At the r2SCAN+rVV10 level, Fe5Nb2O12 (space group R3) shows a net magnetic moment of 4.00 μB/formula unit. At the r2SCAN+U level, triclinic BaCaCo2Fe2O7 (space group P1) shows a net magnetic moment of 0.00 μB/formula unit. According to r2SCAN-L, tetragonal VGaCo2 (space group P4/mmm) has a net magnetic moment of 2.01 μB/formula unit. At the HSE level, LaFeO3 (space group P4/mbm) (remark: another spin order may be lower) shows a net magnetic moment of 5.0 μB/formula unit. At the PBEsol+SOC level, tetragonal Co2Pt2PdNi (space group P4mm) (remark: another spin order may be lower) shows a net magnetic moment of 5.36 μB/formula unit. At the r²SCAN level, tetragonal TaMn2Pt3 (space group P4/mmm) shows a net magnetic moment of 0.00 μB/formula unit. According to r2SCAN+rVV10, monoclinic SbAs3 (space group Cm) has a net magnetic moment of 0.00 μB/formula unit. At the optB86b-vdW level, LiSrSb (space group Pnma) shows a net magnetic moment of 0.00 μB/formula unit. According to GGA-PBEsol, CaNiGeH (space group P4/nmm) has a net magnetic moment of 0.00 μB/formula unit. According to r²SCAN, cubic Ca3MgO (space group Pm-3m) has a net magnetic moment of 0.00 μB/formula unit. At the optB88-vdW level, lacunar spinel GaNb4S8 shows a net magnetic moment of 0.00 μB/formula unit. At the HSEsol level, Ag16Al16Te7Se24S (space group C2) shows a net magnetic moment of 0.00 μB/formula unit. According to r²SCAN, trigonal LuSnSbO6 (space group P312) has a net magnetic moment of 0.00 μB/formula unit. According to LDA, Mn2O3 (space group Pbca) has a net magnetic moment of 1.0 μB/formula unit. At the r²SCAN level, ZnBe2S3 (space group Cc) shows a net magnetic moment of 0.00 μB/formula unit. According to r²SCAN, TaV3Re4 (space group Im-3m) has a net magnetic moment of 0.00 μB/formula unit. At the r²SCAN level, TaNi2Ru (space group Cmcm) shows a net magnetic moment of 0.77 μB/formula unit. According to rev-vdW-DF2, cubic MoSCl (space group F-43m) has a net magnetic moment of 0.00 μB/formula unit. According to r2SCAN+rVV10, Rb3SbTe4 (space group R3c) has a net magnetic moment of 0.00 μB/formula unit. At the r²SCAN level, orthorhombic Be5O4F2 (space group Amm2) shows a net magnetic moment of 0.00 μB/formula unit. At the r2SCAN+rVV10 level, Na2Ba2OTe2 (space group Pccm) shows a net magnetic moment of 0.00 μB/formula unit. According to r²SCAN, orthorhombic ZrCr2 (space group Cmcm) has a net magnetic moment of 0.1 μB/formula unit. According to HSE, orthorhombic Mg4(CN2)N2 (space group P2_12_12_1) has a net magnetic moment of 0.00 μB/formula unit. According to r²SCAN, orthorhombic HfMn2Al10 (space group Cmcm) has a net magnetic moment of 0.00 μB/formula unit. According to r²SCAN, cubic Lu3HfPt4Sn4 (space group P-43m) has a net magnetic moment of 0.00 μB/formula unit. At the r²SCAN level, monoclinic MoSn15Ge8Si8 (space group C2) shows a net magnetic moment of 0.00 μB/formula unit. According to r²SCAN, cubic Cu6InO8 (space group Fm-3m) has a net magnetic moment of 0.90 μB/formula unit. According to LDA, Ba2RuTaO6 (space group Fm-3m) has a net magnetic moment of 0.93 μB/formula unit. According to r²SCAN, orthorhombic VCoAl (space group Cmcm) has a net magnetic moment of 0.00 μB/formula unit. At the r2SCAN+U level, orthorhombic Cs2MnO4 (space group Pnma) (remark: the magnetic order is undecided) shows a net magnetic moment of 1.00 μB/formula unit. At the r²SCAN level, monoclinic Ge2Nb2O7 (space group P2_1) shows a net magnetic moment of 0.00 μB/formula unit. According to r²SCAN, Hf2FeCoNi5 (space group P-1) (remark: another spin order may be lower) has a net magnetic moment of 4.78 μB/formula unit.